Calculated properties

SrCu2SiS4 in P-42c was studied in DFT (PBEsol), where its conventional cell volume (Z = 2) equals 329.7 Å³. MgSb2 in I4/mmm was studied in DFT-LDA, where its conventional cell volume equals 144.7 Å³ and its number of atoms in the cell equals 6. HfAgPtPd in Pmmm was studied in DFT (PBEsol), where its conventional cell volume (4 atoms) equals 65.64 Å³. Within N12, ZnCd3SeTe3 in R3m is found to have a conventional cell volume (hexagonal axes) of 757.5 Å³ and a number of formula units Z of 3. In5As3S3 in Pmm2 was studied in r2SCAN meta-GGA, where its conventional cell volume equals 314.8 Å³, its number of formula units Z equals 1 and its volume per atom equals 28.62 Å³. Rb2InBiBr6 in R3 was studied in HSE06 hybrid DFT, where its conventional cell volume (hexagonal axes, 30 atoms) equals 1243 Å³. Ca3Mg8Rh4 in Fm-3m was studied in r2SCAN meta-GGA, where its conventional cell volume (120 atoms) equals 2381 Å³. Within PET-OMat-S (machine-learned potential), Zr12Al5InN6 in P-62m is found to have a conventional cell volume of 402.4 Å³ and a number of formula units Z of 1. Within DFT (PBEsol), K2LiAg3V2O8 in P-4 is found to have a conventional cell volume of 228.8 Å³ and a number of formula units Z of 1. AgInSe2 in P4/mmm was studied in r2SCAN meta-GGA, where its conventional cell volume (4 atoms) equals 89.69 Å³. TaW6 in R-3 was studied in r2SCAN meta-GGA, where its conventional cell volume (hexagonal axes, 21 atoms) equals 338.8 Å³ and its volume per atom equals 16.14 Å³. Ru2Si in Fm-3m was studied in MACE-MPA-0 (machine-learned potential), where its conventional cell volume (12 atoms) equals 181.9 Å³. Sc2AlPAs2 in P-6m2 was studied in DFT (PBEsol), where its conventional cell volume equals 157.6 Å³ and its number of atoms in the cell equals 6. La3Pd2Si2N3 in I4/mmm was studied in r2SCAN meta-GGA, where its conventional cell volume (Z = 2) equals 343.4 Å³. Within r2SCAN meta-GGA, HfMo in Cmmm is found to have a conventional cell volume of 72.61 Å³ and a number of formula units Z of 2. Within DFT (PBE), NbZrSi2O8 in I-4 is found to have a conventional cell volume of 235.9 Å³ and a number of atoms in the cell of 24. ordered NbI3.5Br0.5 in Cc was studied in r²SCAN+D4, where its conventional cell volume equals 1460 Å³ and its number of atoms in the cell equals 40. Within DFT (PBE), cristobalite-type AlPO4 in I-4 is found to have a conventional cell volume (12 atoms) of 192.5 Å³. Within DFT-LDA, Cu5Ag3 in I4/mmm is found to have a conventional cell volume (16 atoms) of 207.8 Å³. CaIn2CdCl6 in R3 was studied in DFT (PBEsol), where its conventional cell volume (hexagonal axes) equals 835.6 Å³ and its number of atoms in the cell equals 30. WCl3Br in C2/m was studied in r²SCAN+D3(BJ), where its conventional cell volume equals 487.8 Å³ and its number of atoms in the cell equals 20. Within r²SCAN+rVV10, CuAlTeSe in Cc is found to have a conventional cell volume of 385.1 Å³, a number of atoms in the cell of 16 and a volume per atom of 24.07 Å³. Rb4NaMg3F12 in Im-3m was studied in r2SCAN meta-GGA, where its conventional cell volume (40 atoms) equals 569.2 Å³ and its volume per atom equals 14.23 Å³. Within DFT (PBEsol), NiSn8Sb in C222 is found to have a conventional cell volume of 507.4 Å³ and a number of formula units Z of 2.